Simulation summary

r2SCAN predicts that cubic GaMo4S8 (remark: has imaginary modes) has a most imaginary phonon frequency of -146 cm-1.

r2SCAN predicts that cubic calcium metatantalate (remark: has imaginary modes) has a most imaginary phonon frequency of -87 cm-1 and a highest phonon frequency of 963 cm-1.

r2SCAN predicts that YSc3(BO3)4 [R32] (remark: has imaginary modes) has a most imaginary phonon frequency of -42 cm-1, a highest phonon frequency of 1420 cm-1 and a highest longitudinal phonon frequency at gamma of 1420 cm-1.

r2SCAN predicts that Ba3SrCa2Mo2O12 [P-4m2] (remark: has imaginary modes) has a most imaginary phonon frequency of -120 cm-1 and a highest phonon frequency of 823 cm-1.

r2SCAN predicts that BaAg6Se4 [I4/mmm] (remark: has imaginary modes) has a most imaginary phonon frequency of -25 cm-1.

r2SCAN+rVV10 gives SrMgSn2Se4 [P2/m] (remark: has imaginary modes) a most imaginary phonon frequency of -65 cm-1, a highest phonon frequency of 230 cm-1 and a highest longitudinal phonon frequency at gamma of 229 cm-1.

r2SCAN predicts that rubidium hexafluorobromate (RbBrF6) [R-3m] (remark: has imaginary modes) has a most imaginary phonon frequency of -39 cm-1, a highest phonon frequency of 601 cm-1 and a highest longitudinal phonon frequency at gamma of 600 cm-1.

r2SCAN gives AgZnF3 [Pm-3m] (remark: has imaginary modes) a most imaginary phonon frequency of -135 cm-1, a highest phonon frequency of 571 cm-1 and a highest longitudinal phonon frequency at gamma of 528 cm-1.

r2SCAN predicts that GaTiVO6 [P42nm] (remark: has imaginary modes) has a most imaginary phonon frequency of -219 cm-1 and a highest phonon frequency of 826 cm-1.

r2SCAN+rVV10 gives titanium disulfide (TiS2) [P63mc] (remark: has imaginary modes) a most imaginary phonon frequency of -41 cm-1.

r2SCAN predicts that BaGaGe [P63/mmc] (remark: has imaginary modes) has a most imaginary phonon frequency of -16 cm-1 and a highest phonon frequency of 237 cm-1.

r2SCAN gives SrAg2InF8 [P-1] (remark: has imaginary modes) a most imaginary phonon frequency of -85 cm-1.

r2SCAN+rVV10 predicts that simple cubic antimony (remark: has imaginary modes) has a most imaginary phonon frequency of -120 cm-1 and a highest phonon frequency of 156 cm-1.

r2SCAN+U gives BaCoTeO5 [C2/c] (remark: has imaginary modes) a most imaginary phonon frequency of -20 cm-1 and a highest phonon frequency of 776 cm-1.

r2SCAN gives In2SnS4 [Cmcm] (remark: has imaginary modes) a most imaginary phonon frequency of -87 cm-1 and a highest phonon frequency of 316 cm-1.

r2SCAN gives Bi2TiO5 [Pnma] (remark: has imaginary modes) a most imaginary phonon frequency of -99 cm-1, a highest phonon frequency of 844 cm-1 and a highest longitudinal phonon frequency at gamma of 844 cm-1.

r2SCAN predicts that LaAg(SO4)2 [P-3m1] (remark: has imaginary modes) has a most imaginary phonon frequency of -66 cm-1, a highest phonon frequency of 1219 cm-1 and a highest longitudinal phonon frequency at gamma of 1214 cm-1.

r2SCAN predicts that Ag3Sc3TiS8 [R-3m] (remark: has imaginary modes) has a most imaginary phonon frequency of -17 cm-1, a highest phonon frequency of 367 cm-1 and a highest longitudinal phonon frequency at gamma of 366 cm-1.

r2SCAN+rVV10 gives AuN2Te [P-1] (remark: has imaginary modes) a most imaginary phonon frequency of -39 cm-1 and a highest phonon frequency of 2396 cm-1.

r2SCAN+rVV10 gives InTeSe3 [P21/m] (remark: has imaginary modes) a most imaginary phonon frequency of -112 cm-1.

r2SCAN gives BaSrCaMgSi2O8 [P3m1] (remark: has imaginary modes) a most imaginary phonon frequency of -136 cm-1, a highest phonon frequency of 1088 cm-1 and a highest longitudinal phonon frequency at gamma of 1087 cm-1.

r2SCAN+rVV10 gives KPbScBr6 [P-31c] (remark: has imaginary modes) a most imaginary phonon frequency of -21 cm-1, a highest phonon frequency of 268 cm-1 and a highest longitudinal phonon frequency at gamma of 268 cm-1.

r2SCAN predicts that SrRu(PO4)2 [C2/m] (remark: has imaginary modes) has a most imaginary phonon frequency of -45 cm-1 and a highest phonon frequency of 1184 cm-1.

r2SCAN gives Sr2MgCrN4 [Pmmn] (remark: has imaginary modes) a most imaginary phonon frequency of -56 cm-1, a highest phonon frequency of 951 cm-1 and a highest longitudinal phonon frequency at gamma of 951 cm-1.

r2SCAN gives Cs2CuF6 [I4/mmm] (remark: has imaginary modes) a most imaginary phonon frequency of -16 cm-1, a highest phonon frequency of 669 cm-1 and a highest longitudinal phonon frequency at gamma of 669 cm-1.

r2SCAN+rVV10 predicts that Ca2LaAgSe4 [P2/m] (remark: has imaginary modes) has a most imaginary phonon frequency of -9 cm-1, a highest phonon frequency of 265 cm-1 and a highest longitudinal phonon frequency at gamma of 265 cm-1.

r2SCAN gives hafnium oxysulfate (HfO(SO4)) [Pnma] (remark: has imaginary modes) a most imaginary phonon frequency of -64 cm-1, a highest phonon frequency of 1285 cm-1 and a highest longitudinal phonon frequency at gamma of 1284 cm-1.

r2SCAN gives LaZnGa [P63/mmc] (remark: has imaginary modes) a most imaginary phonon frequency of -109 cm-1 and a highest phonon frequency of 200 cm-1.

r2SCAN+U gives Mg14CrVO16 [Pmmm] (remark: has imaginary modes) a most imaginary phonon frequency of -482 cm-1, a highest phonon frequency of 705 cm-1 and a highest longitudinal phonon frequency at gamma of 703 cm-1.

r2SCAN+rVV10 predicts that Sb2Se3 [R-3c] (remark: has imaginary modes) has a most imaginary phonon frequency of -43 cm-1.